Calculated properties

Within DFT (r2SCAN), InMn₃C in #221 is found to have an isobaric heat capacity at 300 K of 111.0 J/(mol K), a specific heat capacity at 300 K of 0.381 J/g·K and an electronic part of the specific heat of 1.5 J/(mol K). Within r2SCAN+rVV10, harmonic, at constant volume, SnBeAg₂Se₄ in #82 is found to have a r²SCAN-calculated harmonic lattice heat capacity C_v at 298 K of 184.8 J/(mol K). PdNi2In in P4/mmm was studied in PBEsol+DMFT, where its Sommerfeld parameter γ equals 28.368 mJ/(mol K²). Within DFT (r2SCAN), Rh₄GaLiO₈ in #216 is found to have an isochoric molar heat capacity at 50 K of 21 J/(mol K), an isochoric molar heat capacity at 100 K of 76 J/(mol K), an isochoric molar heat capacity at 200 K of 186 J/(mol K), an isochoric molar heat capacity at 298 K of 253 J/(mol K), an isochoric molar heat capacity at 600 K of 321 J/(mol K) and an isochoric molar heat capacity at 1000 K of 339 J/(mol K). Within DFT (r2SCAN), Sc₄CSe in #15 is found to have an energy above the hull (EAH) of 64 meV per atom, an E_coh per atom of 5.24 eV/atom, an electronic DOS g(E_F) of 0.75 per eV per atom, a bare Sommerfeld coefficient of 10.56 mJ/(mol K²) and a mass density of 3.72 g/cc. Within PET-MAD, harmonic, on a structure that the potential relaxed and DFT didn't, Na4WSe4S in P21/c is found to have a MLIP ratio of the top to the bottom of the first phonon gap (1 if gapless) of 1.04, an E_ZP (ML potential) of 25.9 meV per atom and a MLIP vibrational entropy S_vib at 298 K of 418 J/(mol K). Ce₃NaK₄Se₈ in #166 was studied in r2SCAN+rVV10, where its energy above the hull (EAH) equals 16 meV per atom, its E_coh per atom equals 4.26 eV/atom, its electronic DOS g(E_F) equals 0.92 per eV per atom, its bare Sommerfeld coefficient equals 34.9 mJ/(mol K²) and its mass density equals 4.27 g/cc. Ni₃Mg in #194 was studied in PBEsol+DMFT, where its Sommerfeld parameter γ equals 44.76 mJ/(mol K²). Pt₈Rh₂Hf in #12 was studied in DFT (r2SCAN), where its energy above the hull (EAH) equals 41 meV per atom, its E_coh per atom equals 6.12 eV/atom, its electronic DOS g(E_F) equals 1.04 per eV per atom, its bare Sommerfeld coefficient equals 27.0 mJ/(mol K²), its mass density equals 19.09 g/cc and its ΔH_f (incl. SOC) equals -0.406 eV/atom. CuB₄O₇ in #63 was studied in DFT (r2SCAN), where its isochoric molar heat capacity at 50 K equals 7 J/(mol K), its isochoric molar heat capacity at 100 K equals 31 J/(mol K), its isochoric molar heat capacity at 200 K equals 94 J/(mol K), its isochoric molar heat capacity at 298 K equals 148 J/(mol K), its isochoric molar heat capacity at 600 K equals 239 J/(mol K) and its isochoric molar heat capacity at 1000 K equals 274 J/(mol K). Within DFT (r2SCAN), Y3IrAl3SnGe in P-6 is found to have an energy above the hull (EAH) of 33 meV per atom, an E_coh per atom of 5.07 eV/atom, an electronic DOS g(E_F) of 0.24 per eV per atom, a bare Sommerfeld coefficient of 5.04 mJ/(mol K²), a mass density of 6.51 g/cc and a ΔH_f (incl. SOC) of -0.913 eV/atom. Within PBEsol+DMFT, Fe₄MoTa in #164 is found to have a Sommerfeld parameter γ of 34.446 mJ/(mol K²). Ni₇Pt₅(001) in #12 (slab thickness = 11.0 Å) was studied in PBEsol+DMFT, where its Sommerfeld parameter γ equals 153.8 mJ/(mol K²). amorphous Co₇₁B₂₉ (at.%) was studied in DFT (r2SCAN) (remark: a learned potential made the glass), where its phonon entropy S_ph (T = 300 K) equals 2.75 k_B per atom and its zero-point vibrational energy (ZPVE) equals 54.5 meV per atom. Within DFT (r2SCAN), AlCuNd in #189 is found to have an energy above the hull (EAH) of 0.0 meV per atom, an electronic DOS g(E_F) of 0.63 per eV per atom, a bare Sommerfeld coefficient of 4.44 mJ/(mol K²) and a mass density of 6.36 g/cc. Within DFT (r2SCAN), Bi₂Ag₄O₅ in #52 is found to have an isochoric molar heat capacity at 50 K of 97 J/(mol K), an isochoric molar heat capacity at 100 K of 152 J/(mol K), an isochoric molar heat capacity at 200 K of 211 J/(mol K), an isochoric molar heat capacity at 298 K of 240 J/(mol K), an isochoric molar heat capacity at 600 K of 264 J/(mol K) and an isochoric molar heat capacity at 1000 K of 271 J/(mol K). NiCo₂Si₃P₆ in #5 ((010) biaxial strain, ε = -2.4%) was studied in PBEsol+DMFT, where its Sommerfeld parameter γ equals 15.19 mJ/(mol K²). Within DFT (r2SCAN), Ti3MgC in Pm-3m is found to have a minimum optical phonon frequency ω_min at the Γ point (imaginary modes negative) of 217.6 cm⁻¹, an isotropically averaged linear thermal expansion coefficient (TEC) at 300 K of 6.024 ×10⁻⁶ K⁻¹, a macroscopic Grüneisen parameter at 300 K of 1.105, a heat capacity at 300 K under constant pressure of 106.05 J/(mol K) and a S_298.15 of 108.85 J/(mol K). AlIrZr in #38 was studied in DFT (r2SCAN), where its energy above the hull (EAH) equals 125 meV per atom, its E_coh per atom equals 6.37 eV/atom, its electronic DOS g(E_F) equals 0.62 per eV per atom, its bare Sommerfeld coefficient equals 4.38 mJ/(mol K²), its mass density equals 10.17 g/cc and its ΔH_f (incl. SOC) equals -0.900 eV/atom. orthorhombic Mo₂C was studied in DFT (r2SCAN), where its isobaric heat capacity at 300 K equals 60.6 J/(mol K), its specific heat capacity at 300 K equals 0.297 J/g·K and its electronic part of the specific heat equals 1.2 J/(mol K). As measured, Mo2C (phase not stated) has a heat capacity of 14.1 cal/(mol K) (298 K). Within PBEsol+DMFT, ordered Ta₁.₅Nb₁.₅Pt in #155 is found to have a Sommerfeld parameter γ of 13.060 mJ/(mol K²). amorphous Ge₁₃Si₃₂Te₅₅ (at.%) was studied in r2SCAN+rVV10 (remark: a learned potential made the glass), where its phonon entropy S_ph (T = 300 K) equals 4.75 k_B per atom and its zero-point vibrational energy (ZPVE) equals 31.9 meV per atom. Sr2ZnWO6 in P21/c was studied in DFT (r2SCAN), where its isochoric molar heat capacity at 50 K equals 43 J/(mol K), its isochoric molar heat capacity at 100 K equals 102 J/(mol K), its isochoric molar heat capacity at 200 K equals 169 J/(mol K), its isochoric molar heat capacity at 298 K equals 201 J/(mol K), its isochoric molar heat capacity at 600 K equals 234 J/(mol K) and its isochoric molar heat capacity at 1000 K equals 244 J/(mol K). Within PBEsol+DMFT, Co in P4132 (-3.6% biaxial strain in the (001) plane, other dimensions held) is found to have a Sommerfeld parameter γ of 13.16 mJ/(mol K²). Measurements on unstrained Co (P63/mmc) find a Sommerfeld coefficient of 4.73 mJ/(mol K²) (low-temperature specific heat).